Simulation summary

Ca3Pm3TlGeN2(12-32) [R-3m, no. 166] by r2SCAN+rVV10 → E_surf 1.27 J/m^2
perovskite KNiF3, (001)-plane biaxial strain: -0.75% by TPSS → highest spin moment of any atom 1.601 Bohr magnetons [experiment: unstrained KNiF3 (perovskite, Pm-3m): ordered moment = 1.9 μB (for Ni, neutron diffraction)]